Computed values

When rhombohedral CsPt₂Se₃ (space group R3̄m, No. 166) (T = 600 K) is calculated with r2SCAN+rVV10, the median phonon group velocity (heat-carrying modes, κ_max direction) is 1.2 km s⁻¹ and the median lifetime of phonons carrying heat along the best-conducting direction is 6.4 ps.
We ran r2SCAN+rVV10 on rhombohedral CrSiSe₃ (space group R3̄, No. 148) (T = 600 K) and found that its median speed of heat-carrying phonons along the lowest-κ direction is 1.5 km s⁻¹ and its median lifetime of the phonons responsible for heat conduction along the hardest heat-flow direction is 34 ps.